Pd₇Pt₂ [P3̄1m] by r2SCAN meta-GGA → reflectance at a wavelength of 450 nm 69 %, reflectance at a wavelength of 550 nm 72 %, reflectance at a wavelength of 633 nm 75 %, reflectance at a wavelength of 650 nm 76 %
Pt9Ga3B4 [P-62c] by r2SCAN meta-GGA → elastic modulus c11 309 GPa, elastic modulus c12 166 GPa, elastic modulus c13 171 GPa, elastic modulus c33 247 GPa, elastic modulus c44 57.0 GPa
Tl₃SbS₃ [R3m], free carriers (electrons) by HSE06 + SOC → maximum power factor per unit relaxation time (PF/τ) at room temperature 8.8 ×10¹⁰ W/(m K² s), maximum power factor per unit relaxation time (PF/τ) at 600 K 25 ×10¹⁰ W/(m K² s), maximum power factor per unit relaxation time (PF/τ) at 900 K 41 ×10¹⁰ W/(m K² s)
Co₈Ni₂₃Os [P4/mmm] by r2SCAN meta-GGA → highest magnetic moment on any atom 2.08 μB, volume magnetization μ0M 1.11 T, unsigned degree of spin polarisation at EF 69 %, magnetic energy difference ΔE = E_other − EFM (lowest-energy other order) 56 meV per magnetic atom